When Ag4Ba7Pt (Cm) is calculated with DFT-r2SCAN, the Drude plasma frequency is 1.88 eV, the root mean square (RMS) electron velocity on the Fermi surface is 2.92 ×10⁵ m/s, the ρ_0λ product is 43.4 ×10⁻¹⁶ Ω m², the smallest principal plasma frequency is 1.68 eV, the plasma frequency along the direction where it is highest is 2.17 eV and the ρλ along the most favorable axis is 33.1 ×10⁻¹⁶ Ω m². When InGaS2 (I4/mcm) is calculated with HSE06 with spin–orbit coupling, the Seebeck coefficient at zero doping and T = 300 K is -44 μV/K, the Seebeck coefficient at zero doping and T = 600 K is -20 μV/K and the Seebeck coefficient at zero doping and T = 900 K is -15 μV/K. We ran DFT-r2SCAN on a random mixed crystal of Cr2Ga0.75Al0.25C (P63/mmc) and found that its ΔH_mix is 10.4 meV per atom, its mixing enthalpy interaction parameter is 0.221 eV per shared site, its net spin moment m_s is 0.00 Bohr magnetons per atom, its density ρ is 6.14 g/cc and its relative excess volume V^E/V_Vegard is 1.1 %. When CaIn3Ni2 (Cmcm) is calculated with DFT-r2SCAN, the theoretical VBM–CBM gap is 0.00 eV.